| Formula | Space group | System | Functional | Result |
|---|---|---|---|---|
| Pt2Cu2ZnGa2 | C2/m | - | r²SCAN | energy above the hull (EAH) 62 meV atom⁻¹; cohesive energy per atom 4.16 eV/atom; density of states at the Fermi level 0.21 per eV per atom; unenhanced Sommerfeld coefficient γ 3.43 mJ/(mol K²); calculated density 12.43 g/cm3; energy of formation including the spin-orbit interaction -0.380 eV/atom |
| CoFeB | No. 46 | - | PBEsol+DMFT | Sommerfeld coefficient γ 38.22 mJ/(mol K²) |
| YbCuBi | P63mc | - | r²SCAN | 50 K vibrational entropy 28.2 J/(mol K); 100 K vibrational entropy 66.6 J/(mol K); 200 K vibrational entropy 114.0 J/(mol K); 298 K vibrational entropy 143.1 J/(mol K); 600 K vibrational entropy 195.0 J/(mol K); 1000 K vibrational entropy 233.1 J/(mol K) |
| La2Ni4InAl | P-3m1 | - | r²SCAN | energy above the hull (EAH) 74 meV atom⁻¹; cohesive energy per atom 4.47 eV/atom; density of states at the Fermi level 0.68 per eV per atom; unenhanced Sommerfeld coefficient γ 12.80 mJ/(mol K²); calculated density 7.02 g/cm3 |
| ZnAg<sub>2</sub>Mg<sub>6</sub> | No. 164 | - | r²SCAN | energy above the hull (EAH) 44 meV atom⁻¹; cohesive energy per atom 2.04 eV/atom; density of states at the Fermi level 0.29 per eV per atom; unenhanced Sommerfeld coefficient γ 6.12 mJ/(mol K²); calculated density 4.12 g/cm3 |
| MnNi4Au | F-43m | - | r²SCAN | energy above the hull (EAH) 87 meV atom⁻¹; cohesive energy per atom 4.27 eV/atom; density of states at the Fermi level 0.89 per eV per atom; unenhanced Sommerfeld coefficient γ 12.54 mJ/(mol K²); calculated density 10.94 g/cm3; energy of formation including the spin-orbit interaction -0.065 eV/atom |
| AlCo<sub>3</sub> | No. 225 | (110) surface, 7.9 Å thick layer | PBEsol+DMFT | Sommerfeld coefficient γ 118.92 mJ/(mol K²) |
| SnZr<sub>2</sub>C MAX phase | No. 194 | - | r²SCAN | constant-volume heat capacity (Cv, 50 K) 20.8 J/(mol K); constant-volume heat capacity (Cv, 100 K) 48.8 J/(mol K); constant-volume heat capacity (Cv, 200 K) 74.4 J/(mol K); constant-volume heat capacity (Cv, 298 K) 85.6 J/(mol K); constant-volume heat capacity (Cv, 600 K) 95.6 J/(mol K); constant-volume heat capacity (Cv, 1000 K) 98.0 J/(mol K) |